Compound, Symmetry, Functional, Result, experimental value
CeRhSi₂, Cmcm, DFT-r2SCAN, density 6.71 g/cm³; signed distance to the hull of all other phases (positive above) 11 meV/atom; cohesive energy of the solid 5.66 eV atom⁻¹; D(E_F) 1.04 per eV per atom, -
ScSnSe₂Br, Pnma, DFT-PBE, density 4.48 g/cm³; signed distance to the hull of all other phases (positive above) 11 meV/atom; cohesive energy of the solid 3.99 eV atom⁻¹, -
La₃AsBr₃, Pm3̄m, r2SCAN+rVV10, density 5.44 g/cm³; signed distance to the hull of all other phases (positive above) 82 meV/atom; cohesive energy of the solid 4.74 eV atom⁻¹; D(E_F) 0.50 per eV per atom, -
B-V₂O₅, -, DFT-r2SCAN, density 4.23 g/cm³; signed distance to the hull of all other phases (positive above) 49 meV/atom; cohesive energy of the solid 5.79 eV atom⁻¹, "V2O5 (Pmmn): cohesive energy 5.68 eV per atom (atomization enthalpy at 298 K, from measured heats, thermochemical cycle); V2O5 (orthorhombic, Pmmn): density 3.36 g/cm³"